First-principles data

r2SCAN, harmonic predicts that layered antiperovskite Li$_{7}$O$_{2}$Br$_{3}$ has a r2SCAN ratio of the top to the bottom of the first phonon gap (1 if gapless) of 1.08, a r2SCAN-calculated energy of zero-point motion of 51.1 meV per atom and a vibrational contribution to the entropy at 298 K using the r²SCAN functional of 298 J/(mol K). r2SCAN, harmonic gives MgKP (space group No. 129) a r2SCAN ratio of the top to the bottom of the first phonon gap (1 if gapless) of 1, a highest phonon frequency calculated with r2SCAN of 366 cm⁻¹, a lowest ω$_{opt}$(Γ) (r2SCAN, negative if imaginary) of 108 cm⁻¹, a constant-volume heat capacity at 298 K (r2SCAN, harmonic approximation) of 68.7 J/(mol K), a K phonon band center from r2SCAN of 112 cm⁻¹ and a 1D u$_{rms}$(K) at 298 K (r2SCAN) of 0.137 angstrom.